## zinc-blende GaAs, C interstitial migration, charge state 0, unpaired electrons: 2
r²SCAN results
remark: The search reached its limit of time before it had tried every likely hop, so a lower path is likelier than usual; If the spin changes on the way, to 0 unpaired electrons, the barrier in r2SCAN could be as low as 0.86 eV; If the spin changes on the way, to 0 unpaired electrons, the barrier in HSE06 could be as low as 0.87 eV
activation energy for 3D migration: 1.09 eV

## GaP, Cl migration by the interstitial mechanism, zinc-blende, charge +1
CCSD(T) embedded in RPA+ results
remark: not checked against measurements
activation energy for 3D migration: 1.32 eV

## InP (space group F-43m), Pt migration by the interstitial mechanism, zinc-blende, charge +1, unpaired electrons: 1
HSE06 results
migration barrier for 3D diffusion: 1.01 eV

## wurtzite AlN, S interstitial migration, charge state -2
RPA+ on r²SCAN's orbitals results
remark: r2SCAN's barrier changed by +0.35 eV from the smaller supercell to the larger, so it may not be converged in the cell's size; this method missed its lab check
migration energy barrier Em within the (0 0 1) plane: 1.19 eV

## zinc-blende CdTe, diffusion of the Zn_{Cd}-V_{Cd} complex, charge state -2
HSE06 results
migration barrier for 3D diffusion: 1.33 eV
energy of the highest saddle point for an impurity jump: 1.33 eV

## HfSiO4, P migration by the interstitial mechanism, zircon-type, charge -1
HSE06 results
remark: this method missed its lab check
barrier height for migration in the [0 0 1] direction: 1.01 eV

## zinc-blende GaSb, Pt interstitial migration, charge state 0
HSE06 results
migration barrier for 3D diffusion: 0.53 eV

## B-Nb2O5, vacancy-mediated O self-diffusion, ion charge: -2, path: the easiest
r²SCAN on a learned potential's paths results
diffusion barrier: 1.27 eV

## TiC (space group Fm-3m), Ag migration by the vacancy mechanism, rock-salt, on Ti's site, paired with a vacancy of Ti
r²SCAN results
remark: The search reached its limit of time before it had tried every likely hop, so a lower path is likelier than usual; The C atoms round a vacancy of Ti can bond to each other in many ways, of which a search meets only some
migration barrier for 3D diffusion: 5.74 eV

## AlAs (space group F-43m), Ge migration by the interstitial mechanism, zinc-blende, charge +2
HSE06 results
migration barrier for 3D diffusion: 1.66 eV